Computed values

We ran HSE06 + SOC on In0.25Al0.75N/In0.0625Al0.375Ga0.5625N on a (0001) GaN substrate and found that its CBO (In0.0625Al0.375Ga0.5625N relative to In0.25Al0.75N) is 0.123 eV, its calculated band gap of In0.25Al0.75N is 3.569 eV and its calculated band gap of In0.0625Al0.375Ga0.5625N is 3.664 eV.
When LaScO3/PbSn0.5Ti0.5O3 on PbSn0.5Ti0.5O3(001) is calculated with a dielectric-dependent hybrid + SOC (remark: this method failed a lab check: barrier for electrons), the CBO (PbSn0.5Ti0.5O3 relative to LaScO3) is -2.135 eV.
When Ge0.96875Sn0.03125/AlAs0.8125Sb0.1875 on a (110) GaAs substrate is calculated with HSE06 + SOC (remark: this method failed a lab check: barrier for electrons), the CBO (AlAs0.8125Sb0.1875 relative to Ge0.96875Sn0.03125) is -0.076 eV.
When Al0.3125Ga0.6875Sb/GaSb on a (001) GaSb substrate is calculated with HSE06 + SOC, the CBO (GaSb relative to Al0.3125Ga0.6875Sb) is -0.255 eV, the VBO (Al0.3125Ga0.6875Sb relative to GaSb) is -0.139 eV, the calculated band gap of Al0.3125Ga0.6875Sb is 0.984 eV and the calculated band gap of GaSb is 0.589 eV.
When PbHf0.25Ge0.75O3/NaSbO3 on a (001) LSAT substrate is calculated with a dielectric-dependent hybrid + SOC (remark: this method failed a lab check: barrier for electrons), the CBO (NaSbO3 relative to PbHf0.25Ge0.75O3) is -1.19 eV.
We ran HSE06 + SOC on ZnS0.5625Te0.4375/ZnSe on ZnSe(110) and found that its CBO (ZnSe relative to ZnS0.5625Te0.4375) is -0.310 eV, its VBO (ZnS0.5625Te0.4375 relative to ZnSe) is 0.430 eV, its calculated band gap of ZnS0.5625Te0.4375 is 2.204 eV and its calculated band gap of ZnSe is 2.323 eV.
We ran HSE06 + SOC on InAs0.875P0.125/InAs0.125P0.875 on a (001) InP substrate and found that its CBO (InAs0.125P0.875 relative to InAs0.875P0.125) is 0.349 eV, its VBO (InAs0.875P0.125 relative to InAs0.125P0.875) is 0.438 eV, its calculated band gap of InAs0.875P0.125 is 0.447 eV and its calculated band gap of InAs0.125P0.875 is 1.23 eV.
When LaLuO3/PbSnO3 on a (001) PbSnO3 substrate is calculated with a dielectric-dependent hybrid + SOC (remark: this method failed a lab check: barrier for electrons), the CBO (PbSnO3 relative to LaLuO3) is -3.432 eV.
When GaAs/Si0.03125Ge0.96875 on a (110) Ge substrate is calculated with HSE06 + SOC (remark: this method failed a lab check: barrier for electrons), the CBO (Si0.03125Ge0.96875 relative to GaAs) is -0.016 eV.
We ran HSE06 + SOC on In0.0625Al0.9375As0.1875Sb0.8125/In0.25Ga0.75As0.1875Sb0.8125 on a (001) AlP0.25Sb0.75 substrate and found that its CBO (In0.25Ga0.75As0.1875Sb0.8125 relative to In0.0625Al0.9375As0.1875Sb0.8125) is -0.515 eV, its VBO (In0.0625Al0.9375As0.1875Sb0.8125 relative to In0.25Ga0.75As0.1875Sb0.8125) is -0.499 eV, its calculated band gap of In0.0625Al0.9375As0.1875Sb0.8125 is 1.40 eV and its calculated band gap of In0.25Ga0.75As0.1875Sb0.8125 is 0.384 eV.
We ran HSE06 + SOC on ZnS0.6875Te0.3125/ZnS0.3125Se0.6875 on a (001) ZnS0.5625Se0.4375 substrate and found that its CBO (ZnS0.3125Se0.6875 relative to ZnS0.6875Te0.3125) is -0.0304 eV, its VBO (ZnS0.6875Te0.3125 relative to ZnS0.3125Se0.6875) is 0.604 eV, its calculated band gap of ZnS0.6875Te0.3125 is 1.99 eV and its calculated band gap of ZnS0.3125Se0.6875 is 2.56 eV.
When In0.1875Ga0.8125As0.625P0.125Sb0.25/MgSe on InP(110) is calculated with HSE06 + SOC (remark: this method failed a lab check: barrier for electrons), the CBO (MgSe relative to In0.1875Ga0.8125As0.625P0.125Sb0.25) is 0.786 eV.
When Al0.25Ga0.75As/In0.375Ga0.625P on a (001) GaAs0.9375Sb0.0625 substrate is calculated with HSE06 + SOC, the CBO (In0.375Ga0.625P relative to Al0.25Ga0.75As) is 0.051 eV, the VBO (Al0.25Ga0.75As relative to In0.375Ga0.625P) is 0.268 eV, the calculated band gap of Al0.25Ga0.75As is 1.562 eV and the calculated band gap of In0.375Ga0.625P is 1.881 eV.
We ran HSE06 + SOC on CdTe/Zn0.4375Cd0.0625Mg0.5Te on a (001) CdTe substrate and found that its CBO (Zn0.4375Cd0.0625Mg0.5Te relative to CdTe) is 0.625 eV, its VBO (CdTe relative to Zn0.4375Cd0.0625Mg0.5Te) is 0.224 eV, its calculated band gap of CdTe is 1.27 eV and its calculated band gap of Zn0.4375Cd0.0625Mg0.5Te is 2.11 eV.
We ran HSE06 + SOC on Ge/Si0.40625Ge0.5Sn0.09375 on a (110) Ge substrate and found that its CBO (Si0.40625Ge0.5Sn0.09375 relative to Ge) is -0.0924 eV, its VBO (Ge relative to Si0.40625Ge0.5Sn0.09375) is 0.160 eV and its calculated band gap of Ge is 0.716 eV.
We ran a dielectric-dependent hybrid + SOC on β-AlGaO3/β-Al1.5Ga0.5O3 on a (−201) β-Al0.75Ga1.25O3 substrate and found that its CBO (β-Al1.5Ga0.5O3 relative to β-AlGaO3) is 0.386 eV, its calculated band gap of β-AlGaO3 is 6.28 eV and its calculated band gap of β-Al1.5Ga0.5O3 is 6.86 eV.
When ZnS0.1875Te0.8125/MgS0.1875Se0.8125 on InP(001) is calculated with HSE06 + SOC, the CBO (MgS0.1875Se0.8125 relative to ZnS0.1875Te0.8125) is -0.0491 eV, the VBO (ZnS0.1875Te0.8125 relative to MgS0.1875Se0.8125) is 1.79 eV, the calculated band gap of ZnS0.1875Te0.8125 is 1.87 eV and the calculated band gap of MgS0.1875Se0.8125 is 3.61 eV.
In the lab, the interface of AlSb with InAs shows a conduction band offset of 1.35 eV (AlSb's edge is the higher, InAs Gamma minimum to AlSb X minima) and a valence band offset of 0.13 eV (in size). When AlSb/InAs on a (110) GaSb substrate is calculated with HSE06 + SOC, the CBO (InAs relative to AlSb) is -1.421 eV, the VBO (AlSb relative to InAs) is 0.241 eV, the calculated band gap of AlSb is 1.433 eV and the calculated band gap of InAs is 0.253 eV.
When Hg0.3125Mg0.6875S/ZnS0.1875Se0.8125 on a (001) GaAs substrate is calculated with HSE06 + SOC, the CBO (ZnS0.1875Se0.8125 relative to Hg0.3125Mg0.6875S) is 0.515 eV, the VBO (Hg0.3125Mg0.6875S relative to ZnS0.1875Se0.8125) is -0.711 eV, the calculated band gap of Hg0.3125Mg0.6875S is 2.59 eV and the calculated band gap of ZnS0.1875Se0.8125 is 2.40 eV.
We ran HSE06 + SOC on CdS0.3125Te0.6875/Zn0.1875Mg0.8125Te on a (001) Zn0.1875Mg0.8125Te substrate and found that its CBO (Zn0.1875Mg0.8125Te relative to CdS0.3125Te0.6875) is 1.247 eV, its VBO (CdS0.3125Te0.6875 relative to Zn0.1875Mg0.8125Te) is 0.374 eV, its calculated band gap of CdS0.3125Te0.6875 is 1.123 eV and its calculated band gap of Zn0.1875Mg0.8125Te is 2.744 eV.
When Si0.53125Ge0.46875/Si0.8125Ge0.1875 on a (001) Si substrate is calculated with HSE06 + SOC, the CBO (Si0.8125Ge0.1875 relative to Si0.53125Ge0.46875) is -0.110 eV, the VBO (Si0.53125Ge0.46875 relative to Si0.8125Ge0.1875) is 0.291 eV, the calculated band gap of Si0.53125Ge0.46875 is 0.799 eV and the calculated band gap of Si0.8125Ge0.1875 is 0.980 eV.
We ran HSE06 + SOC on In0.6875Al0.3125As0.125Sb0.875/In0.625Ga0.375As0.4375Sb0.5625 on a (001) In0.5Ga0.5Sb substrate (remark: a layer has next to no gap) and found that its CBO (In0.625Ga0.375As0.4375Sb0.5625 relative to In0.6875Al0.3125As0.125Sb0.875) is -0.614 eV, its VBO (In0.6875Al0.3125As0.125Sb0.875 relative to In0.625Ga0.375As0.4375Sb0.5625) is -0.042 eV, its calculated band gap of In0.6875Al0.3125As0.125Sb0.875 is 0.580 eV and its calculated band gap of In0.625Ga0.375As0.4375Sb0.5625 is -0.076 eV.
We ran HSE06 + SOC on Al0.5Ga0.5As/In0.1875Al0.0625Ga0.75As0.375P0.625 on a (001) GaAs substrate and found that its CBO (In0.1875Al0.0625Ga0.75As0.375P0.625 relative to Al0.5Ga0.5As) is -0.152 eV, its VBO (Al0.5Ga0.5As relative to In0.1875Al0.0625Ga0.75As0.375P0.625) is -0.0211 eV, its calculated band gap of Al0.5Ga0.5As is 1.96 eV and its calculated band gap of In0.1875Al0.0625Ga0.75As0.375P0.625 is 1.78 eV.
When Al0.625Ga0.375As/Cd0.0625Mg0.9375S on a (110) GaAs substrate is calculated with HSE06 + SOC (remark: this method failed a lab check: barrier for electrons), the CBO (Cd0.0625Mg0.9375S relative to Al0.625Ga0.375As) is -0.011 eV.
When InAs/In0.4375Ga0.5625As0.3125Sb0.6875 on a (001) InAs substrate is calculated with HSE06 + SOC, the CBO (In0.4375Ga0.5625As0.3125Sb0.6875 relative to InAs) is 0.506 eV, the VBO (InAs relative to In0.4375Ga0.5625As0.3125Sb0.6875) is -0.536 eV, the calculated band gap of InAs is 0.300 eV and the calculated band gap of In0.4375Ga0.5625As0.3125Sb0.6875 is 0.270 eV.
We ran HSE06 + SOC on Zn0.1875Cd0.8125Te/MgTe on a (001) Zn0.5Cd0.5Te substrate and found that its CBO (MgTe relative to Zn0.1875Cd0.8125Te) is 0.959 eV, its VBO (Zn0.1875Cd0.8125Te relative to MgTe) is 0.733 eV, its calculated band gap of Zn0.1875Cd0.8125Te is 1.33 eV and its calculated band gap of MgTe is 3.02 eV.
When Ge/Si0.28125Ge0.6875Sn0.03125 on a (001) Ge substrate is calculated with HSE06 + SOC, the CBO (Si0.28125Ge0.6875Sn0.03125 relative to Ge) is -0.0668 eV, the VBO (Ge relative to Si0.28125Ge0.6875Sn0.03125) is 0.154 eV, the calculated band gap of Ge is 0.716 eV and the calculated band gap of Si0.28125Ge0.6875Sn0.03125 is 0.803 eV.
When AlP/Al0.125Ga0.875P on a (001) Al0.75Ga0.25P substrate is calculated with HSE06 + SOC, the CBO (Al0.125Ga0.875P relative to AlP) is 0.507 eV, the VBO (AlP relative to Al0.125Ga0.875P) is -0.544 eV, the calculated band gap of AlP is 2.239 eV and the calculated band gap of Al0.125Ga0.875P is 2.202 eV.
When Al0.5625Ga0.4375Sb/In0.0625Al0.8125Ga0.125As0.1875Sb0.8125 on GaSb(001) is calculated with HSE06 + SOC, the CBO (In0.0625Al0.8125Ga0.125As0.1875Sb0.8125 relative to Al0.5625Ga0.4375Sb) is -0.0167 eV, the VBO (Al0.5625Ga0.4375Sb relative to In0.0625Al0.8125Ga0.125As0.1875Sb0.8125) is 0.217 eV, the calculated band gap of Al0.5625Ga0.4375Sb is 1.23 eV and the calculated band gap of In0.0625Al0.8125Ga0.125As0.1875Sb0.8125 is 1.43 eV.
When CdS0.6875Te0.3125/AlAs0.125Sb0.875 on a (110) InAs substrate is calculated with HSE06 + SOC (remark: this method failed a lab check: barrier for electrons), the CBO (AlAs0.125Sb0.875 relative to CdS0.6875Te0.3125) is 1.116 eV.
We ran HSE06 + SOC on Al0.75Ga0.25As0.8125P0.1875/Al0.6875Ga0.3125As on a (001) GaAs substrate and found that its CBO (Al0.6875Ga0.3125As relative to Al0.75Ga0.25As0.8125P0.1875) is 0.127 eV, its VBO (Al0.75Ga0.25As0.8125P0.1875 relative to Al0.6875Ga0.3125As) is -0.113 eV, its calculated band gap of Al0.75Ga0.25As0.8125P0.1875 is 1.941 eV and its calculated band gap of Al0.6875Ga0.3125As is 1.954 eV.
We ran HSE06 + SOC on AlAs0.5625Sb0.4375/AlAs0.875Sb0.125 on a (001) InP substrate and found that its CBO (AlAs0.875Sb0.125 relative to AlAs0.5625Sb0.4375) is -0.191 eV, its VBO (AlAs0.5625Sb0.4375 relative to AlAs0.875Sb0.125) is 0.175 eV, its calculated band gap of AlAs0.5625Sb0.4375 is 1.553 eV and its calculated band gap of AlAs0.875Sb0.125 is 1.537 eV.